Calculated properties

r2SCAN+rVV10 run on C18H10CrO5 [P-1] finished: hole mass m_h at 14 degrees from [1−1−1] = 35 m_0
r2SCAN+rVV10 run on C7H4Cl2N4 [P2_1/c] finished: effective hole mass parallel to a = 1.8 m_0
r2SCAN+rVV10 run on Pr(HSeO3)(SeO3) [Pca2_1] finished: effective hole mass parallel to a = 4.8 m_0, effective hole mass parallel to b = 6.1 m_0, hole eff. mass (c direction) = 39 m_0
r2SCAN+U run on RbInUBr6 [P-31c] finished: hole effective mass m_h* in the (001) plane = 3.2 m_0, hole eff. mass (c direction) = 38 m_0
r2SCAN+rVV10 run on InOBr [Pmmn] finished: effective hole mass parallel to a = 0.58 m_0, effective hole mass parallel to b = 1.6 m_0, hole eff. mass (c direction) = 5.1 m_0
r2SCAN+rVV10 run on Tl2Cu2SnBr6 [C2/m] finished: effective hole mass parallel to b = 1.6 m_0, hole effective mass at 14° from the c axis = 1.7 m_0, hole eff. mass (14° from bc-plane normal) = 3.1 m_0
r2SCAN+rVV10 run on TlPb2YCl8 [P2/m] finished: effective hole mass parallel to b = 0.66 m_0, hole mass m_h at 7 degrees from [10−1] = 2.9 m_0, hole mass m_h at 8 degrees from [101] = 3.6 m_0
r2SCAN+rVV10 run on RbKAgBi [Amm2] finished: effective hole mass parallel to a = 2.2 m_0, hole eff. mass (c direction) = 2.4 m_0, effective hole mass parallel to b = 3.2 m_0